## K2AuBr2Cl2 (space group Cmmm), -1.5% biaxial strain in the (001) plane, other dimensions held
PET-OMAD-S (machine-learned potential) results
strain energy: 1.595 meV per atom
average in-plane normal stress (+ tensile, − compressive): -0.592 GPa

## Ag9Cu (space group P4/m, no. 83), biaxial ε_∥ = +1.5%, (100) plane
EAM (force field) results
strain energy: 2.214 meV per atom
average in-plane normal stress (+ tensile, − compressive): 1.349 GPa

## SiGe (space group P-3m1, no. 164), +1.5% (0001) biaxial strain, out-of-plane dimension fixed
DFT (PBEsol) results
strain energy: 5.871 meV per atom
average in-plane normal stress (+ tensile, − compressive): 2.886 GPa

## ReAu3Cu (space group C2/c, no. 15), -3% (100) biaxial strain, out-of-plane dimension fixed
DFT (PBEsol) results
remark: doubtful
strain energy: 43.87 meV per atom

## In2Al4N3As3 (space group P3m1, no. 156), under +1.5% shear between [0001] and [1-100]
PET-OMat-S (machine-learned potential) results
strain energy: 0.361 meV per atom
shear stress: 0.382 GPa

## HgZnSSe (space group R3m, no. 160), biaxial ε_∥ = -1.5%, (0001) plane
optPBE-vdW results
strain energy: 3.190 meV per atom
average in-plane normal stress (+ tensile, − compressive): -1.280 GPa

## La2TaNbO8 (space group C2, no. 5), biaxial ε_∥ = -1.5%, (100) plane
SevenNet-l3i5 (machine-learned potential) results
strain energy: 3.247 meV per atom
average in-plane normal stress (+ tensile, − compressive): -2.577 GPa

## C7H4Br2O (space group P21/m), +3% biaxial strain in the (010) plane
PET-MAD-S 1.6+D3(BJ) (machine-learned potential) results
strain energy: 1.685 meV per atom
average in-plane normal stress (+ tensile, − compressive): 0.628 GPa

## CdGa4Bi4Te (space group R3m), +1.5% biaxial strain in the (11-20) plane
r2SCAN meta-GGA results
strain energy: 3.765 meV per atom
average in-plane normal stress (+ tensile, − compressive): 1.221 GPa

## Cd3Zn2Se2Te3 (space group Imm2, no. 44), biaxial ε_∥ = +2%, (010) plane
PET-OMat-S (machine-learned potential) results
strain energy: 5.495 meV per atom
average in-plane normal stress (+ tensile, − compressive): 1.416 GPa

## In2HfSiO7 (space group Cm, no. 8), uniaxial [001] strain of +1.6%
PET-OMAD-S (machine-learned potential) results
strain energy: 1.059 meV per atom
stress along the uniaxial loading direction (positive for tension): 1.636 GPa

## Zn3TeS2 (space group I212121), +1% biaxial strain in the (001) plane
DFT (PBEsol) results
strain energy: 1.365 meV per atom
average in-plane normal stress (+ tensile, − compressive): 1.097 GPa